Simulation summary

We ran r2SCAN on Mg2 Nb1 O6 Sc1 (space group R3, rhombohedral) and found that its stiffness coefficient c15 is -7.7 GPa.
We ran r²SCAN, from the optical spectrum on C2 Nb4 Sn1 (space group Cmcm, orthorhombic) and found that its intraband plasma frequency is 3.10 eV.